Calculated properties

Q: What does DFT (PBEsol) give for tetragonal ordered Mg$_{0.5}$Cd$_{0.5}$GeAs$_{2}$ (I-4)?
A: The volume is 24.8 Å³ per atom.

Task: estimate the DFT (r2SCAN) result for the Mössbauer hyperfine parameters of 119Sn in tetragonal Sn$_{3}$GaRh$_{4}$Sr$_{2}$ (P-4m2).
Answer: mean isomer shift against CaSnO3 or SnO2 1.73 mm/s

Q: What does r2SCAN+U give for SrFe2(SO3)4 (P2/m)?
A: The highest phonon frequency is 1079 cm-1, the mean phonon frequency is 421 cm-1, the Debye temperature of the mean phonon frequency is 808 K, the widest phonon gap is 115 cm-1, the zero point energy is 78.3 meV/atom and the isochoric specific heat at 298 K is 0.645 J/(g K).

Q: What does hybrid DFT (HSE06) give for interstitial indium (In$_{\mathrm{i}}$) in cubic ordered In$_{0.75}$Ga$_{0.25}$P (P-43m) (remark: further charges may be stable)?
A: The transition level above valence band (+1/0) is 1.57 eV and the transition level below conduction band (+1/0) is 0.00 eV.

Task: estimate the PET-OMat-S (machine-learned potential) result for cubic PdRuNb$_{6}$ (Pm-3).
Answer: volume 17.4 Å³ per atom

Task: estimate the r2SCAN+rVV10 shifted to the HSE06 gap result for monoclinic Li$_{2}$Rb$_{2}$GeS$_{4}$ (C2/c).
Answer: onset of direct absorption at 1 per μm 4.13 eV, calculated onset above band gap 0.30 eV, onset of direct absorption at 10 per μm 4.37 eV, direct absorption at 589 nm 0.00 per μm and efficiency of an ideal solar cell 0.5 μm thick by direct absorption 0.0 %

Q: What does DFT (r2SCAN) give for tetragonal ZrMgSc (P4/nmm)?
A: The states at the Fermi level is 0.70 per eV per atom.

Q: What does r2SCAN+U+rVV10 give for monoclinic VTl$_{2}$NaCl$_{6}$ (C2/m)?
A: The largest spin moment within a sphere is 1.74 μB.

Q: What does DFT (r2SCAN) give for monoclinic TaHoCa$_{2}$O$_{6}$ (P2$_{1}$/c) (for T = 600 K)?
A: The lattice thermal conductivity (a) is 1.8 W/(m K), the lattice thermal conductivity (b) is 1.8 W/(m K) and the lattice thermal conductivity (c) is 1.9 W/(m K).

Task: estimate the HSE06 + SOC result for electron carriers in trigonal SrGeTeO$_{6}$ (P312).
Answer: Seebeck coefficient at 300 K (doping 1e+18 per cm³) -396 μV/K, Seebeck coefficient at 300 K (doping 1e+19 per cm³) -206 μV/K and Seebeck coefficient at 300 K (doping 1e+20 per cm³) -66 μV/K

Q: What does r2SCAN+rVV10 give for the cubic LaPd$_{3}$ (111)/rhombohedral Bi$_{2}$Te$_{2}$S (0001) interface?
A: The shortest distance across is 2.61 Å and the interface dipole is -1.17 eV.

Q: What does r2SCAN+U give for trigonal PuCoNiO$_{6}$ (P-31c)?
A: The formation energy is -1.76 eV per atom.

Task: estimate the hybrid DFT (HSE06) result for monoclinic Fe$_{5}$NiO$_{8}$ (C2/m).
Answer: electronic permittivity 5.84, refractive index 2.42, birefringence 0.182, reflectance below the gap 0.172 and electronic polarisability 21.8 Å³ per formula unit

Task: estimate the r2SCAN+U result for La2ZnNiO6 (R-3).
Answer: bulk modulus 175 GPa

Task: estimate the DFT (r2SCAN) result for tetragonal Fe$_{5}$WSc$_{2}$B$_{2}$ (P4/mbm).
Answer: states at the Fermi level per eV per atom of its element (Sc 3d) 0.75, states at the Fermi level per eV per atom of its element (W 5d) 0.92, states at the Fermi level per eV per atom of its element (Fe 3d) 0.89 and states at the Fermi level per eV per atom of its element (B 2p) 0.24

Task: estimate the DFT (r2SCAN) result for A15 V3Pd (Pm-3n).
Answer: elastic constant (C11) 361 GPa, elastic constant (C12) 95.8 GPa and elastic constant (C44) 71.4 GPa